Simulation summary

At the PBEsol level, Ac2CoScO6 [Fm-3m] shows a net magnetic moment of 0.00 μB per formula unit.